First-principles data

Within DFT (r2SCAN), LaLuAl2O6 in R3, rhombohedral is found to have a net magnetic moment of 0.00 μB per formula unit.
Within r2SCAN+U, CaScMo2O8 in I-4, tetragonal is found to have a net magnetic moment of 0.00 μB per formula unit.
Within DFT (r2SCAN), ZrFe3Ge2 in P63/mmc, hexagonal is found to have a net magnetic moment of 0.00 μB per formula unit.
Within DFT (r2SCAN), Re7Ir in Pmma, orthorhombic is found to have a M_tot of 0.00 μB per formula unit.
Within r2SCAN+rVV10, pyrite-type MgSe2 is found to have a total spin moment of 0.00 μB per formula unit.
Within DFT (r2SCAN), ZnHf2S4 in P-4m2, tetragonal is found to have a net moment per formula unit of 0.00 μB.
Within DFT-PBE, MnFeGe4 in I422, tetragonal (remark: another spin order may be lower) is found to have a magnetic moment of 2.46 μB/formula unit.
Ni2Mn3O8 in P-1, triclinic was studied in DFT (r2SCAN), where its magnetic moment per formula unit equals 5.00 μB.
Within r2SCAN+rVV10, LiEuAs in Pnma, orthorhombic is found to have a magnetic moment of 7.00 μB per formula unit.
NiO8ICl in R3 was studied in DFT (r2SCAN) (remark: another spin order may be lower), where its magnetic moment equals 2.00 μB/formula unit.
Within DFT (r2SCAN), Sr2MgMn2P2O2 in I-4m2, tetragonal is found to have a magnetic moment per formula unit of 0.00 μB.
SrCaPb in Pnma, orthorhombic was studied in DFT (r2SCAN), where its M_tot equals 0.00 μB per formula unit.
Within DFT-PBE, CsCu2S2 in I4/mmm, tetragonal is found to have a magnetic moment per formula unit of 0.00 μB.
Cs3YPu2Se6 in C2/m, monoclinic was studied in r2SCAN+rVV10, where its M_tot equals 0.00 μB per formula unit.
LaCeY2N4 in P2/m was studied in DFT (r2SCAN), where its total spin moment equals 0.00 μB per formula unit.
AgCoF3 in Pm-3m, cubic was studied in r2SCAN+U (remark: the magnetic order is undecided), where its magnetic moment per formula unit equals 0.00 μB.
MgZrTe3 in Pnma, orthorhombic was studied in r2SCAN+rVV10, where its magnetic moment per formula unit equals 0.00 μB.
Li3CuFe2O6 in C2/m, monoclinic was studied in DFT (r2SCAN), where its net moment m per formula unit equals 0.00 Bohr magnetons.
Within SCAN, KFeSe2 in C2/c is found to have a magnetic moment per formula unit of 0.00 μB.
Ba2SbI in R-3m was studied in r2SCAN+rVV10, where its total spin moment equals 0.00 μB/formula unit.
Sm2HfN3 in P-3m1, trigonal was studied in DFT (r2SCAN) (remark: 4f moments left out), where its total spin moment equals 0.00 μB per formula unit.
Ca4VO5 in R-3m, rhombohedral was studied in r2SCANh, where its M_tot equals 0.00 μB per formula unit.
Within DFT (r2SCAN), In2P12N21 in C2/m, monoclinic is found to have a magnetic moment of 0.00 μB/formula unit.
Within DFT (r2SCAN), Pd3CdTlPb in P-6m2 is found to have a net magnetic moment of 0.00 μB per formula unit.
Within DFT (r2SCAN), Cs2IrCl4IBr in I4mm, tetragonal (remark: another spin order may be lower) is found to have a magnetic moment of 1.00 μB/formula unit.
Within hybrid DFT (HSE06), sigma-nickel(II) pyrophosphate in P21/c, monoclinic (remark: not the ground state) is found to have a net moment per formula unit of 4.00 μB.
Within DFT (r2SCAN), Lu2TiO5 in Pnma, orthorhombic is found to have a net magnetic moment of 0.00 μB/formula unit.
CoPt4Cu7 in P2/m was studied in r2SCAN+rVV10 (remark: another spin order may be lower), where its total magnetic moment equals 2.79 μB per formula unit.
Within LAK, manganese tetraboride in P21/c, monoclinic (remark: in its own antiferromagnetic order) is found to have a total magnetic moment of 0.00 μB per formula unit.
B20 chromium monosilicide was studied in r2SCANh, where its net moment m per formula unit equals 0.5 Bohr magnetons.
Within r2SCAN+U+rVV10, CsMn4Cl9 in I41/a, tetragonal is found to have a total magnetic moment of 0.00 μB per formula unit.
Na2Mn2PaTe6 in C2/m, monoclinic was studied in r2SCAN+rVV10, where its magnetic moment equals 9.00 μB/formula unit.